First-principles data

r2SCAN predicts that CsTlCl3 (Fm-3m) has a B_0 of 20 GPa.